First-principles data

We ran r²SCAN on orthorhombic NiPd₁₄In in Amm2 and found that its total magnetic moment per atom is 0.29 Bohr magnetons per atom.

We ran r²SCAN on α-ThSi2-type lanthanum disilicide in I4₁/amd and found that its total magnetic moment per atom is 0.00 Bohr magnetons per atom.

We ran N12 on cubic Co₃PdC in Pm-3m and found that its total magnetic moment per atom is 0.61 Bohr magnetons per atom.

We ran r²SCAN on Ni5Cu7 in Cmmm and found that its total magnetic moment per atom is 0.19 Bohr magnetons per atom.

We ran r²SCAN on cubic K₄GdNp₃O₁₂ in Im-3m and found that its total magnetic moment per atom is 0.00 Bohr magnetons per atom.

When C12H20CoN2O12 in P-1 is calculated with r²SCAN+U+rVV10, the total magnetic moment per atom is 0.00 Bohr magnetons per atom.

We ran r²SCAN on orthorhombic Co₅TlF₁₂ in Cmmm and found that its total magnetic moment per atom is 0.14 Bohr magnetons per atom.

When trigonal Fe₆C in P-3m1 is calculated with r²SCAN, the total magnetic moment per atom is 2.21 Bohr magnetons per atom.

When cubic TiMnCoGa in F-43m is calculated with PBEsol, the total magnetic moment per atom is 0.23 Bohr magnetons per atom.

We ran r²SCAN+rVV10 on SnRu2Se4 in Fd-3m and found that its total magnetic moment per atom is 0.00 Bohr magnetons per atom.

When tetragonal VCoAu in P4/nmm is calculated with PBEsol (remark: the magnetic order is undecided), the total magnetic moment per atom is 0.00 Bohr magnetons per atom.

When tetragonal CsRbNpO₄ in I4mm is calculated with r²SCAN, the total magnetic moment per atom is 0.00 Bohr magnetons per atom.

When tetragonal LaY₂H₆ in I4/mmm is calculated with r²SCAN, the total magnetic moment per atom is 0.00 Bohr magnetons per atom.

When chalcopyrite CdGeP2 in I-42d is calculated with r²SCAN, the total magnetic moment per atom is 0.00 Bohr magnetons per atom.

We ran HSE06 on Co3AuO6 in P2/m and found that its total magnetic moment per atom is 0.00 Bohr magnetons per atom.

We ran r²SCAN+U+rVV10 on trigonal TlBiMnCl₆ in P-31c and found that its total magnetic moment per atom is 0.00 Bohr magnetons per atom.

We ran r²SCAN on orthorhombic Li₂Nd₃In₄ in Amm2 (remark: 4f moments left out) and found that its total magnetic moment per atom is 0.00 Bohr magnetons per atom.

We ran r²SCAN+rVV10 on orthorhombic K₃CuCl₅ in Ibam and found that its total magnetic moment per atom is 0.11 Bohr magnetons per atom.

We ran r²SCAN+rVV10 on orthorhombic RbF·H₂O in Pnma and found that its total magnetic moment per atom is 0.00 Bohr magnetons per atom.

We ran r²SCAN on cubic Ni₅AuSe₈ in F-43m and found that its total magnetic moment per atom is 0.10 Bohr magnetons per atom.

We ran r²SCAN on triclinic Cu₂F₅ in P-1 and found that its total magnetic moment per atom is 0.00 Bohr magnetons per atom.

When monoclinic KZnCrO₄F in C2/c is calculated with r²SCAN, the total magnetic moment per atom is 0.00 Bohr magnetons per atom.

When monoclinic BiSc₂F₃ in P2/m is calculated with r²SCAN+rVV10, the total magnetic moment per atom is 0.00 Bohr magnetons per atom.

When tetragonal V₃O₇ (trivanadium heptoxide) in I4/mmm is calculated with r²SCAN+U, the total magnetic moment per atom is 0.10 Bohr magnetons per atom.